Calculated properties

MgCoCr4O8 (I-4m2), at 300 K
functional: r2SCAN+U
lattice thermal conductivity (k_L): 48 W/mK
lattice thermal conductivity κ_pure of isotopically pure material: 48 W/mK
lattice thermal conductivity at a crystallite size of 100 nm: 16 W/mK
lattice thermal diffusivity: 17 mm²/s
constant-volume heat capacity: 2.86 MJ/(m³ K)
heat-capacity-weighted mean anharmonic linewidth relative to frequency (%): 0.45

YMnAlO₅ (Pbam, no. 55), at 300 K
functional: r2SCAN+U
lattice thermal conductivity (k_L): 15 W/mK
lattice thermal conductivity κ_pure of isotopically pure material: 15 W/mK
lattice thermal conductivity at a crystallite size of 100 nm: 8.2 W/mK
lattice thermal diffusivity: 5.4 mm²/s
constant-volume heat capacity: 2.77 MJ/(m³ K)
heat-capacity-weighted mean anharmonic linewidth relative to frequency (%): 1.0

ScGaAl₂O₆ (C2/c, no. 15), at 600 K
functional: r²SCAN
κ_ph ∥ a: 3.8 W/mK
κ_L along b: 4.0 W/mK
lattice thermal conductivity along [001]: 6.1 W/mK

GdBiO₃ (R3̄, no. 148), at 300 K
functional: r²SCAN
κ_ph ∥ a: 3.4 W/mK
κ_L along b: 3.4 W/mK
lattice thermal conductivity along [001]: 2.9 W/mK

K₂MoO₂S₂ (C2/c, no. 15), at 300 K
functional: r2SCAN+rVV10
lattice thermal conductivity (k_L): 1.0 W/mK
lattice thermal conductivity κ_pure of isotopically pure material: 1.1 W/mK
lattice thermal conductivity at a crystallite size of 100 nm: 0.92 W/mK
lattice thermal diffusivity: 0.66 mm²/s
constant-volume heat capacity: 1.58 MJ/(m³ K)
heat-capacity-weighted mean anharmonic linewidth relative to frequency (%): 4.3

Mn5Si3-type Y₅Si₃, at 600 K
functional: r²SCAN
remark: metallic, and in good metals electrons carry most of the heat; by r2SCAN, their part is 5.5 W/(m K) at 300 K; the lattice part leaves out scattering by electrons, so may be too high
lattice thermal conductivity (k_L): 1.9 W/mK
lattice thermal conductivity κ_pure of isotopically pure material: 1.9 W/mK
lattice thermal conductivity at a crystallite size of 100 nm: 1.4 W/mK
lattice thermal diffusivity: 1.2 mm²/s
constant-volume heat capacity: 1.65 MJ/(m³ K)
heat-capacity-weighted mean anharmonic linewidth relative to frequency (%): 3.6

CaCuMg₁₄O₁₆ (Pmmm, no. 47), at 600 K
functional: r²SCAN
κ_ph ∥ a: 9.2 W/mK
κ_L along b: 9.4 W/mK
lattice thermal conductivity along [001]: 8.3 W/mK

EuIr₂P₂ (P3₂21, no. 154), at 600 K
functional: r²SCAN
κ_ph ∥ a: 2.1 W/mK
κ_L along b: 2.1 W/mK
lattice thermal conductivity along [001]: 3.9 W/mK

CrZr₃S₈ (R3̄m, no. 166), at 300 K
functional: r2SCAN+rVV10
remark: metallic, and in good metals electrons carry most of the heat; the lattice part leaves out scattering by electrons, so may be too high
lattice thermal conductivity (k_L): 5.1 W/mK
lattice thermal conductivity κ_pure of isotopically pure material: 5.1 W/mK
lattice thermal conductivity at a crystallite size of 100 nm: 3.0 W/mK
lattice thermal diffusivity: 3.0 mm²/s
constant-volume heat capacity: 1.71 MJ/(m³ K)
heat-capacity-weighted mean anharmonic linewidth relative to frequency (%): 2.9

Be₂SeS (P4̄m2, no. 115), at 300 K
functional: r²SCAN
lattice thermal conductivity (k_L): 78 W/mK
lattice thermal conductivity κ_pure of isotopically pure material: 100 W/mK
lattice thermal conductivity at a crystallite size of 100 nm: 27 W/mK
lattice thermal diffusivity: 39 mm²/s
constant-volume heat capacity: 2.00 MJ/(m³ K)
heat-capacity-weighted mean anharmonic linewidth relative to frequency (%): 0.28

Mg₂ZnTe₃ (Cc, no. 9), at 300 K
functional: r2SCAN+rVV10
lattice thermal conductivity (k_L): 10 W/mK
lattice thermal conductivity κ_pure of isotopically pure material: 10 W/mK
lattice thermal conductivity at a crystallite size of 100 nm: 3.9 W/mK
lattice thermal diffusivity: 8.0 mm²/s
constant-volume heat capacity: 1.24 MJ/(m³ K)
heat-capacity-weighted mean anharmonic linewidth relative to frequency (%): 0.96

Ba₂Yb(BO₃)₂Cl (P2₁/m, no. 11), at 600 K
functional: r²SCAN
κ_ph ∥ a: 1.1 W/mK
κ_L along b: 1.1 W/mK
lattice thermal conductivity along [001]: 0.79 W/mK

27R-SiC, at 300 K
functional: r²SCAN
κ_ph ∥ a: 400 W/mK
κ_L along b: 400 W/mK
lattice thermal conductivity along [001]: 300 W/mK
measured: SiC (4H, P63mc): thermal conductivity 345 W/(m K) (single crystal, along c, 300 K, semi-insulating); SiC (α, P63mc): thermal conductivity 490 W/(m K) (in the basal plane)

CuAl3As2Se2 (P-4m2), at 300 K
functional: r²SCAN
lattice thermal conductivity (k_L): 10 W/mK
lattice thermal conductivity κ_pure of isotopically pure material: 10 W/mK
lattice thermal conductivity at a crystallite size of 100 nm: 5.0 W/mK
lattice thermal diffusivity: 6.0 mm²/s
constant-volume heat capacity: 1.68 MJ/(m³ K)
heat-capacity-weighted mean anharmonic linewidth relative to frequency (%): 1.1

MgCdSe2 (P3m1), at 300 K
functional: r2SCAN+rVV10
κ_ph ∥ a: 8.0 W/mK
κ_L along b: 8.0 W/mK
lattice thermal conductivity along [001]: 6.7 W/mK

RbHoSe₂ (R3̄m, no. 166), at 300 K
functional: r2SCAN+rVV10
lattice thermal conductivity (k_L): 3.4 W/mK
lattice thermal conductivity κ_pure of isotopically pure material: 3.5 W/mK
lattice thermal conductivity at a crystallite size of 100 nm: 2.6 W/mK
lattice thermal diffusivity: 2.5 mm²/s
constant-volume heat capacity: 1.36 MJ/(m³ K)
heat-capacity-weighted mean anharmonic linewidth relative to frequency (%): 1.2